{"formula": "spinel Y2MgS4", "case": "Li_Mg, under the most favorable growth conditions for the defect", "xc": "r²SCAN with HSE06 band edges", "remark": "further charges may be stable", "midgap formation energy [eV]": 0.36}
{"formula": "monoclinic ordered In0.25Al0.75N", "sg": "Cm", "case": "Al_In, chemical potentials set by the host's decomposition products", "xc": "r²SCAN with HSE06 band edges", "remark": "Its formation energy is below zero at every Fermi level, so either the crystal takes up this defect in bulk, or a competing phase that would limit it isn't listed", "midgap formation energy [eV]": -0.70}
{"formula": "tetragonal ordered Mg0.25Cd0.5Zn0.25Te", "sg": "I-4", "case": "Li_Zn, under the most favorable growth conditions for the defect", "xc": "r²SCAN+rVV10 with HSE06 band edges", "midgap formation energy [eV]": 0.13}
{"formula": "Ag2ErSe4Tb", "sg": "Cmm2, #35", "case": "Tb antisite on the Ag site, optimal growth conditions for forming the defect", "xc": "r²SCAN with HSE06 band edges", "remark": "further charges may be stable", "midgap formation energy [eV]": 2.10}
{"formula": "CaGe2O5", "sg": "Pbam", "case": "Ca on Ge's site, site 4h at 0.11 0.65 0.5, in the growth that favours it most", "xc": "r²SCAN with HSE06 band edges", "remark": "further charges may be stable", "midgap formation energy [eV]": 4.39}
{"formula": "BeP2", "sg": "C2/c", "case": "interstitial H, in the growth that favours it most", "xc": "r²SCAN with HSE06 band edges", "midgap formation energy [eV]": 2.01}
{"formula": "tetragonal ordered Mg0.25Zn0.75S", "sg": "I-42m", "case": "V_Zn, 4d site at (0, 0.5, 0.25), at the chemical potential limit giving the lowest defect formation energy", "xc": "r²SCAN with HSE06 band edges", "midgap formation energy [eV]": 1.49}
{"formula": "rhombohedral BiScO3", "sg": "R3c", "case": "Sn_Bi, under the most favorable growth conditions for the defect", "xc": "r²SCAN with HSE06 band edges", "midgap formation energy [eV]": 1.34}
{"formula": "trigonal Sr3Ga3SbSi2O14", "sg": "P321", "case": "Sn_Ga, under the most favorable growth conditions for the defect", "xc": "r²SCAN with HSE06 band edges", "midgap formation energy [eV]": -0.24}
{"formula": "orthorhombic TlAgTe", "sg": "Pnma", "case": "F_Te, under the most favorable growth conditions for the defect", "xc": "r²SCAN+rVV10 with HSE06 band edges", "midgap formation energy [eV]": 1.73}
{"formula": "orthorhombic PbB4O7", "sg": "Pmn21", "case": "Si_B, 4b position, fractional coordinates 0.12, 0.67, 0.49, optimal growth conditions for forming the defect", "xc": "r²SCAN with HSE06 band edges", "remark": "further charges may be stable", "midgap formation energy [eV]": 1.00}
{"formula": "Ruddlesden-Popper Sr2SnO4", "sg": "I4/mmm", "case": "Sn_Sr, under the most favorable growth conditions for the defect", "xc": "r²SCAN with HSE06 band edges", "remark": "further charges may be stable", "midgap formation energy [eV]": 1.66}